DFT results

## BaSrAuN in Cmcm
r2SCAN + SOC results
remark: The undoped crystal's own electrons and holes change the coefficient by 10 μV/K or more up to 10¹⁹ per cm³ at 300 K, up to 10²⁰ at 600 K and up to 10²¹ at 900 K, and the second set's often at heavier doping and lower temperature too. Those values, of which some even have their sign reversed, hang on the gap, and on giving electrons and holes the same relaxation time. r2SCAN usually makes a gap too narrow
conductivity-to-relaxation-time ratio (undoped, c direction, 300 K): 0.090 ×10¹⁸ per Ω m s
conductivity-to-relaxation-time ratio (undoped, c direction, 600 K): 1.3 ×10¹⁸ per Ω m s
conductivity-to-relaxation-time ratio (undoped, c direction, 900 K): 3.9 ×10¹⁸ per Ω m s

## stannite-type copper magnesium tin selenide
r2SCAN + SOC results
remark: The undoped crystal's own electrons and holes change the coefficient by 10 μV/K or more up to 10¹⁸ per cm³ at 300 K, up to 10¹⁹ at 600 K and up to 10²⁰ at 900 K, and the second set's often at heavier doping and lower temperature too. Those values, of which some even have their sign reversed, hang on the gap, and on giving electrons and holes the same relaxation time. r2SCAN usually makes a gap too narrow. HSE06 gives these bands a gap of 0.91 eV
σa/τ (undoped, 300 K): 0.032 ×10¹⁸ per Ω m s
σa/τ (undoped, 600 K): 0.51 ×10¹⁸ per Ω m s
σa/τ (undoped, 900 K): 1.6 ×10¹⁸ per Ω m s
conductivity-to-relaxation-time ratio (undoped, c direction, 300 K): 0.035 ×10¹⁸ per Ω m s
conductivity-to-relaxation-time ratio (undoped, c direction, 600 K): 0.54 ×10¹⁸ per Ω m s
conductivity-to-relaxation-time ratio (undoped, c direction, 900 K): 1.6 ×10¹⁸ per Ω m s

## anti-Ruddlesden-Popper Sr₄Sb₂O
HSE06 + SOC results
ratio of electrical conductivity to relaxation time at 900 K without doping: 0.0010 ×10¹⁸ per Ω m s

## Sb₂TeSe₂ in R3m, no. 160
HSE06 + SOC results
ratio of electrical conductivity to relaxation time at 300 K without doping: 0.0023 ×10¹⁸ per Ω m s
ratio of electrical conductivity to relaxation time at 600 K without doping: 0.13 ×10¹⁸ per Ω m s
ratio of electrical conductivity to relaxation time at 900 K without doping: 0.78 ×10¹⁸ per Ω m s

## Na2Au in I4/mcm
r2SCAN + SOC results
remark: The undoped crystal's own electrons and holes change the coefficient by 10 μV/K or more up to 10²¹ per cm³ at 300 K, up to 10²¹ at 600 K and up to 10²¹ at 900 K, and the second set's often at heavier doping and lower temperature too. Those values, of which some even have their sign reversed, hang on the overlap, and on giving electrons and holes the same relaxation time. r2SCAN can close a real gap
σa/τ (undoped, 300 K): 360 ×10¹⁸ per Ω m s
σa/τ (undoped, 600 K): 360 ×10¹⁸ per Ω m s
σa/τ (undoped, 900 K): 360 ×10¹⁸ per Ω m s
conductivity-to-relaxation-time ratio (undoped, c direction, 300 K): 1200 ×10¹⁸ per Ω m s
conductivity-to-relaxation-time ratio (undoped, c direction, 600 K): 1200 ×10¹⁸ per Ω m s
conductivity-to-relaxation-time ratio (undoped, c direction, 900 K): 1200 ×10¹⁸ per Ω m s

## Li₄RhH₅ in I4/mmm, no. 139
r2SCAN + SOC results
remark: The undoped crystal's own electrons and holes change the coefficient by 10 μV/K or more up to 10²¹ per cm³ at 300 K, up to 10²¹ at 600 K and up to 10²¹ at 900 K, and the second set's often at heavier doping and lower temperature too. Those values, of which some even have their sign reversed, hang on the overlap, and on giving electrons and holes the same relaxation time. r2SCAN can close a real gap
ratio of electrical conductivity to relaxation time at 300 K without doping: 370 ×10¹⁸ per Ω m s
ratio of electrical conductivity to relaxation time at 600 K without doping: 370 ×10¹⁸ per Ω m s
ratio of electrical conductivity to relaxation time at 900 K without doping: 370 ×10¹⁸ per Ω m s

## Ba₂RhTeO₆ in R3̄m, no. 166
HSE06 + SOC results
ratio of electrical conductivity to relaxation time at 900 K without doping: 0.0014 ×10¹⁸ per Ω m s

## InSiTe₃ in P3̄1m, no. 162
HSE06 + SOC results
ratio of electrical conductivity to relaxation time at 600 K without doping: 0.0023 ×10¹⁸ per Ω m s
ratio of electrical conductivity to relaxation time at 900 K without doping: 0.064 ×10¹⁸ per Ω m s

## PrCuSn in P63/mmc
HSE06 hybrid DFT results
ratio of electrical conductivity to relaxation time at 300 K without doping: 160 ×10¹⁸ per Ω m s
ratio of electrical conductivity to relaxation time at 600 K without doping: 160 ×10¹⁸ per Ω m s
ratio of electrical conductivity to relaxation time at 900 K without doping: 160 ×10¹⁸ per Ω m s

## FePS in P2₁/c, no. 14
r2SCAN + SOC results
remark: The undoped crystal's own electrons and holes change the coefficient by 10 μV/K or more up to 10¹⁹ per cm³ at 600 K and up to 10²⁰ at 900 K, and the second set's often at heavier doping and lower temperature too. Those values, of which some even have their sign reversed, hang on the gap, and on giving electrons and holes the same relaxation time. r2SCAN usually makes a gap too narrow
ratio of electrical conductivity to relaxation time at 600 K without doping: 0.019 ×10¹⁸ per Ω m s
ratio of electrical conductivity to relaxation time at 900 K without doping: 0.27 ×10¹⁸ per Ω m s

## AlTe in P63/mmc
r2SCAN + SOC results
remark: The undoped crystal's own electrons and holes change the coefficient by 10 μV/K or more up to 10¹⁸ per cm³ at 900 K, and the second set's often at heavier doping and lower temperature too. Those values hang on the gap, and on giving electrons and holes the same relaxation time. r2SCAN usually makes a gap too narrow. HSE06 gives these bands a gap of 1.38 eV
ratio of electrical conductivity to relaxation time at 600 K without doping: 0.00026 ×10¹⁸ per Ω m s
ratio of electrical conductivity to relaxation time at 900 K without doping: 0.015 ×10¹⁸ per Ω m s

## In₂AsP in I4̄2d, no. 122
HSE06 + SOC results
σa/τ (undoped, 600 K): 0.00065 ×10¹⁸ per Ω m s
σa/τ (undoped, 900 K): 0.021 ×10¹⁸ per Ω m s
conductivity-to-relaxation-time ratio (undoped, c direction, 600 K): 0.00065 ×10¹⁸ per Ω m s
conductivity-to-relaxation-time ratio (undoped, c direction, 900 K): 0.021 ×10¹⁸ per Ω m s